Computed values

formula; space group; theory; remark; result
Sc2InAlN4; P2/m; DFT (r2SCAN); -; "minimum optical phonon frequency ω_min at the Γ point (imaginary modes negative) 143.2 cm-1; isotropically averaged linear thermal expansion coefficient (TEC) at 300 K 9.816 10⁻⁶/K; macroscopic Grüneisen parameter at 300 K 2.210; Cp at 300 K 155.92 J/(mol K); entropy at 298.15 K 138.24 J/(mol K)"
tetragonal AlCuHg₂S₄; I-4, No. 82; r²SCAN, quasi-harmonic to first order, at constant pressure, with the electrons' part, if any; -; heat capacity at constant pressure at 300 K (r2SCAN) 182.4 J/(mol K)
cubic InNiSb; F-43m, No. 216; DFT-PBEsol; -; "minimum optical phonon frequency ω_min at the Γ point (imaginary modes negative) 142.8 cm-1; isotropically averaged linear thermal expansion coefficient (TEC) at 300 K 14.48 10⁻⁶/K; macroscopic Grüneisen parameter at 300 K 2.042; Cp at 300 K 75.06 J/(mol K); entropy at 298.15 K 118.05 J/(mol K)"
trigonal Au₈Ge₈KSc₆Sr; P3, No. 143; a learned potential, harmonic, on a structure that the potential relaxed and DFT didn't; -; "upper edge divided by lower edge of the lowest-frequency gap in the phonon spectrum computed with a machine-learning force field (1 without a gap) 1.06; zero-point energy from a machine-learned potential 26.7 meV per atom; S_vib (298 K, MLIP) 917 J/(mol K)"
tetragonal ordered Co₄Si₀.₅Ge₀.₅; P4/m, No. 83; PBEsol+DMFT; -; Sommerfeld coefficient γ 41.515 mJ/(mol K²)
Ba2Au3Ge5; Ibam; DFT (r2SCAN); -; "energy above the convex hull 11 meV per atom; cohesive energy per atom 3.87 eV/atom; N(EF) 0.31 per eV per atom; unrenormalized Sommerfeld coefficient γ0 7.3 mJ/(mol K²); ρ_calc 8.96 g cm⁻³; formation energy E_f calculated with spin–orbit coupling (SOC) -0.509 eV/atom"
orthorhombic AgTi; Pmma, No. 51; PBEsol+DMFT; -; Sommerfeld coefficient γ 13.200 mJ/(mol K²)
Co4PdRu3; P-6m2; PBEsol+DMFT; not the ground state; Sommerfeld coefficient γ 67.920 mJ/(mol K²)
orthorhombic PdSi₂Zr₂; Immm, No. 71; PBEsol+DMFT; -; Sommerfeld coefficient γ 7.175 mJ/(mol K²)
orthorhombic CuNiScZr; Amm2, No. 38; DFT (r2SCAN); -; "energy above the convex hull 39 meV per atom; cohesive energy per atom 4.89 eV/atom; N(EF) 0.73 per eV per atom; unrenormalized Sommerfeld coefficient γ0 6.84 mJ/(mol K²); ρ_calc 6.34 g cm⁻³"
tetragonal Au₄ScY; P4/mmm, No. 123; DFT (r2SCAN); -; "energy above the convex hull 16 meV per atom; cohesive energy per atom 4.52 eV/atom; N(EF) 0.35 per eV per atom; unrenormalized Sommerfeld coefficient γ0 4.92 mJ/(mol K²); ρ_calc 13.02 g cm⁻³; formation energy E_f calculated with spin–orbit coupling (SOC) -0.894 eV/atom"
monoclinic TaTiW₃; Cm, No. 8; DFT (r2SCAN); -; "energy above the convex hull 36 meV per atom; cohesive energy per atom 7.37 eV/atom; N(EF) 0.76 per eV per atom; unrenormalized Sommerfeld coefficient γ0 8.95 mJ/(mol K²); ρ_calc 15.91 g cm⁻³; formation energy E_f calculated with spin–orbit coupling (SOC) -0.049 eV/atom"